Computed values

When CaAu4Cd2 [I4/mmm] is calculated with r2SCAN, the L* is 89, the CIELAB red-green coordinate a* is -4, the b* is 6 and the C* value in CIELAB color space is 7.

We ran r2SCAN on ZnMn2Se4 [#227] and found that its L* is 54 and its C* value in CIELAB color space is 8.

We ran r2SCAN on Cr2CoNi [Pmmm] and found that its L* is 82, its CIELAB red-green coordinate a* is -1, its b* is -4 and its C* value in CIELAB color space is 4.

We ran r2SCAN on Pt3AgZn4 [Pmmm] and found that its L* is 82, its CIELAB red-green coordinate a* is 1, its b* is 9 and its C* value in CIELAB color space is 9.

We ran r2SCAN on BaGaSn2 [P21/m] and found that its L* is 77, its CIELAB red-green coordinate a* is 0.00, its b* is -4 and its C* value in CIELAB color space is 4.

When Hf3Ru2Pt [#123] is calculated with r2SCAN, the L* is 73, the CIELAB red-green coordinate a* is 5, the b* is 5 and the C* value in CIELAB color space is 7.

When YMn3B2 [P6/mmm] is calculated with r2SCAN, the L* is 75, the CIELAB red-green coordinate a* is 0.00, the b* is 1 and the C* value in CIELAB color space is 1.

When SrScAu2 [#123] is calculated with r2SCAN, the L* is 69, the CIELAB red-green coordinate a* is 9, the b* is -3 and the C* value in CIELAB color space is 10.

When CaPd4 [Imma] is calculated with r2SCAN, the L* is 80, the CIELAB red-green coordinate a* is -1, the b* is 3 and the C* value in CIELAB color space is 3.

We ran r2SCAN+rVV10 on Sn6SeS5 [C2/m] and found that its L* is 80, its CIELAB red-green coordinate a* is 0.00, its b* is -3 and its C* value in CIELAB color space is 3.

We ran r2SCAN on V2MoPt [#123] and found that its L* is 82, its CIELAB red-green coordinate a* is 0.00, its b* is 3 and its C* value in CIELAB color space is 3.

We ran r2SCAN on ScCuAuGa [#216] and found that its L* is 82, its CIELAB red-green coordinate a* is 2, its b* is 14 and its C* value in CIELAB color space is 14.

When V2WMo [P4/mmm] is calculated with r2SCAN, the L* is 81, the CIELAB red-green coordinate a* is -1, the b* is 1 and the C* value in CIELAB color space is 1.

We ran r2SCAN on FeCo5Al4 [#123] and found that its L* is 77, its CIELAB red-green coordinate a* is 0.00, its b* is 2 and its C* value in CIELAB color space is 2.

When Ir2FeGa [#225] is calculated with r2SCAN, the L* is 78, the CIELAB red-green coordinate a* is -2, the b* is -1 and the C* value in CIELAB color space is 2.

When Sc4Ag2InGa [#166] is calculated with r2SCAN, the L* is 73, the CIELAB red-green coordinate a* is 2, the b* is 3 and the C* value in CIELAB color space is 4.

We ran r2SCAN on MgPtAl4 [#63] and found that its L* is 87, its CIELAB red-green coordinate a* is -2, its b* is 1 and its C* value in CIELAB color space is 2.

We ran r2SCAN on SrIrSn2 [#63] and found that its L* is 72, its CIELAB red-green coordinate a* is 0.00, its b* is 2 and its C* value in CIELAB color space is 2.

When Y2HfPt3Si4 [#115] is calculated with r2SCAN, the L* is 76, the CIELAB red-green coordinate a* is 0.00, the b* is 5 and the C* value in CIELAB color space is 5.

We ran r2SCAN+rVV10 on La8P3Se4F [#166] and found that its L* is 43, its CIELAB red-green coordinate a* is -2, its b* is -20 and its C* value in CIELAB color space is 20.

When VNi2Ir2 [#12] is calculated with r2SCAN, the L* is 86, the CIELAB red-green coordinate a* is 0.00, the b* is -3 and the C* value in CIELAB color space is 3.

When Sr3In2Si4 [#12] is calculated with r2SCAN, the L* is 75, the CIELAB red-green coordinate a* is 2, the b* is -3 and the C* value in CIELAB color space is 4.

We ran r2SCAN on La3Os [#62] and found that its L* is 79, its CIELAB red-green coordinate a* is 1, its b* is 1 and its C* value in CIELAB color space is 1.

When Hf4AlC3 [P63/mmc] is calculated with r2SCAN, the L* is 76, the CIELAB red-green coordinate a* is 0.00, the b* is 8 and the C* value in CIELAB color space is 8.

We ran r2SCAN on Mg8Mn [#139] and found that its L* is 94, its CIELAB red-green coordinate a* is 0.00, its b* is -1 and its C* value in CIELAB color space is 1.

We ran r2SCAN on BaHgIn3 [#107] and found that its L* is 81, its CIELAB red-green coordinate a* is 0.00, its b* is -4 and its C* value in CIELAB color space is 4.

When YMgCu10 [#47] is calculated with r2SCAN, the L* is 85, the CIELAB red-green coordinate a* is 1, the b* is 8 and the C* value in CIELAB color space is 8.

We ran r2SCAN on YRhPtAu [#47] and found that its L* is 79, its CIELAB red-green coordinate a* is -2, its b* is 1 and its C* value in CIELAB color space is 2.

We ran r2SCAN on V2Au3 [P4/nmm] and found that its L* is 75, its CIELAB red-green coordinate a* is -1, its b* is -2 and its C* value in CIELAB color space is 2.

We ran r2SCAN on L21 SmAg2In and found that its L* is 79, its CIELAB red-green coordinate a* is -3, its b* is 9 and its C* value in CIELAB color space is 10.

When PdPt4Te8 [#166] is calculated with r2SCAN+rVV10, the L* is 78, the CIELAB red-green coordinate a* is 1, the b* is 4 and the C* value in CIELAB color space is 4.

We ran r2SCAN on ZrPtCu [#107] and found that its L* is 73, its CIELAB red-green coordinate a* is -1, its b* is 6 and its C* value in CIELAB color space is 6.